With r2SCAN, we obtain for tetragonal InCa2Si2 in P4/mbm, No. 127 an average Bader volume per Ca atom of 14.4 Å^3, an average Bader volume per In atom of 30.3 Å^3 and an average Bader volume per Si atom of 28.3 Å^3.